Simulation summary

r²SCAN run on AuSb2O6 (P2_1/c, No. 14) finished: absolute value of the spin moment μS at the Au site (SOC included) = 0.38 Bohr magnetons
r2SCAN+rVV10 run on C14H7ClN4O5 (P-1) finished: formation energy relative to the convex hull = 471 meV atom⁻¹, energy of cohesion = 5.20 eV per atom, theoretical density = 1.78 g/cm^3
r²SCAN run on Ti12InGa3 (Pmmm, No. 47) finished: maximum sphere-projected spin moment = 0.63 Bohr magnetons
r2SCAN+rVV10 run on Y4MgSe7 (Cm) finished: 46 component of the elastic stiffness tensor in Voigt notation = 0.1 GPa
r²SCAN run on Sr5Ca3 (P4/mmm, No. 123) finished: energy of cohesion = 1.88 eV per atom, theoretical density = 2.25 g/cm^3
HSE run on K6PtF12 (R-3, No. 148) finished: theoretical band gap = 0.00 eV
HSE run on BaMnP2O7(011) surface (P2_1/c, No. 14), top layer Ba, then O, Mn and O, from the bulk band edges finished: valence band maximum below the vacuum level = 5.73 eV
r2SCAN+U run on Na2SrUF8 (I-4m2, No. 119) finished: energy offset ΔE to the next same-spin valence band = 0.03 eV
r2SCAN+rVV10 with HSE06 band edges run on cubic CaF2(110) on cubic Si(110), fit 2 finished: valence-band edge of CaF2 above that of Si = -6.68 eV, conduction-band edge of CaF2 above that of Si = 1.70 eV [experimental value: the interface of Si with CaF2: conduction band offset 2.3 eV (CaF2's edge is the higher, film, (111) face, XPS)]
r2SCAN shifted to the HSE06 gap run on Li6Ru2O7 (P-1) finished: direct optical absorption onset E_onset at 10 μm⁻¹ = 1.16 eV, photovoltaic efficiency limit of a 0.5 μm film from direct optical transitions = 25.4 %
HSE06 + SOC run on ilmenite ZnSnO3, mobile electrons finished: maximum PF/τ at room temperature = 2.0 ×10¹⁰ W/(m K² s), maximum PF/τ at 600 K = 5.6 ×10¹⁰ W/(m K² s), maximum PF/τ at 900 K = 10 ×10¹⁰ W/(m K² s)
r²SCAN run on SrScRhS4 (Pnma, No. 62) finished: theoretical density = 4.33 g/cm^3, signed distance to the hull of all other phases (positive above) = 42 meV atom⁻¹, energy of cohesion = 4.99 eV per atom
r2SCAN + SOC run on Ba2MgF6 (I4/mmm) finished: valence-band spin splitting = 0.00 meV, k-linear spin-splitting coefficient of the valence band = 0.00 eV Å, magnitude of the conduction-band spin splitting = 0.00 meV, spin-splitting strength α in the conduction band = 0.00 eV Å
r²SCAN run on Mn2Ir6B (Fm-3m, No. 225) finished: volume dependence of the magnetic moment, ∂ln m/∂ln V = 0.62, bulk modulus of elasticity = 269 GPa
r2SCAN+rVV10 run on delafossite PtCoO2(0001) on a hexagonal C(0001) substrate finished: ideal work of separation (W_sep) = 1.44 J m⁻², minimum interfacial distance = 2.19 Å, contact potential difference Φ(PtCoO2) − Φ(C) = 0.869 eV
r²SCAN run on NiAl2Si2 (Immm, No. 71) finished: worst-axis ρ0λ = 19.7 ×10⁻¹⁶ Ω m²
SevenNet-0 (machine-learned potential) run on YSc2InC (P4/mmm) finished: C44 = 27.75 GPa, Voigt-Reuss-Hill Poisson ratio ν_VRH = 0.313, polycrystalline P-wave velocity = 5.269 km s⁻¹, transverse acoustic velocity vT in polycrystalline form = 2.747 km s⁻¹, Debye temperature from elastic constants = 333.6 K
r²SCAN run on Y3Sc3In2 (Pmmm, No. 47) finished: Y 4d PDOS at EF (states/eV/Y atom) = 0.73, Sc 3d PDOS at EF (states/eV/Sc atom) = 0.97, In 5s PDOS at EF (states/eV/In atom) = 0.005, In 5p PDOS at EF (states/eV/In atom) = 0.19
r2SCAN+rVV10 run on Sr5Bi2OS (P4/mmm, No. 123) finished: modulus of the oxygen nuclear quadrupole coupling e²Qq/h = 2.90 MHz, frequency of the uppermost O NQR line = 0.869 MHz, Vzz at the S nucleus = -5.06 ×10²¹ V/m², S quadrupolar asymmetry parameter ηQ = 0.00, modulus of the sulfur nuclear quadrupole coupling e²Qq/h = 8.49 MHz, frequency of the uppermost S NQR line = 4.25 MHz
HSE run on Cd5HgSeTe5 (P3m1, No. 156), zinc replacing mercury, 1 in 4 finished: theoretical max. energy gap near EF = 1.035 eV, theoretical energy of the lowest unoccupied state relative to the highest occupied state = 1.035 eV
r²SCAN run on BaIn (Cmcm, No. 63) (remark: doubtful: it relaxed to a cell whose proportions differ from the given one's by over 8%) finished: theoretical band gap = 0.00 eV
HSE run on CaMgP2O7 (P-1) finished: ion-clamped dielectric constant = 2.62, index of refraction (n) = 1.62, refractive index anisotropy (Δn) = 0.023, R (below Eg) = 0.056, electronic contribution to the polarizability = 10.6 Å³ per formula unit
r²SCAN run on Sr2Ca2SiGe (Imma, No. 74), -1.5% biaxial strain in the (001) plane finished: orientationally averaged effective hole mass (harmonic average) = 0.362 m0, elastic strain energy = 2.489 meV atom⁻¹, half-trace of the in-plane stress tensor (compression negative) = -0.818 GPa
r²SCAN run on KBe2P3O10 (C2/c, No. 15) finished: electron DOS effective mass = 0.56 m0, effective density of states in the conduction band at room temperature = 1e+19 per cm³, energy distance from the lowest conduction band to the next = 1.97 eV, hole mass = 24 m0, hole DOS effective mass = 18 m0, Nv at room temperature = 1.9e+21 per cm³
r²SCAN run on Ba2Ga5Ge3 (Ibam) finished: L* (CIELAB colour) = 79, color coordinate a* = -1, CIELAB yellow-blue coordinate b* = -4, CIELAB chroma C* = 4
r²SCAN run on Sc2SnC (R-3m, No. 166) finished: worst-axis ρ0λ = 49.7 ×10⁻¹⁶ Ω m²
r2SCAN+rVV10 run on NiPtO4 (P-3m1, No. 164) finished: orientationally averaged effective hole mass (harmonic average) = 2.552 m0
r²SCAN run on Ir2In3 (P-3m1) finished: ΔEf = -0.23 eV per atom
r²SCAN run on AlGaN2(0001)–Cr3Ge interface finished: γ_int = 2.25 J m⁻²
r²SCAN run on TiAu3In2 (P4/mmm) finished: density of states N(E) averaged over approximately EF ± 0.2 eV = 0.373 states/eV per atom, spin polarization P close to the Fermi level = 18.17 %, maximum spin magnetic moment on a single atom = 0.820 Bohr magnetons, direction-averaged Drude plasma frequency = 5.346 eV, free-carrier plasma energy in the ab plane = 5.710 eV, ωp ∥ c = 4.532 eV
r²SCAN run on RbCm(SO4)2 (P2/c, No. 13) finished: net magnetic moment = 0.00 μB per formula unit
r2SCAN+rVV10 run on C10H12ClNO3S (P-1, No. 2) finished: effective mass of holes at 15° to the ac-plane normal = 9.9 m0, hole effective mass at 13° from the c axis = 16 m0, hole effective mass at 18° from the a axis = 32 m0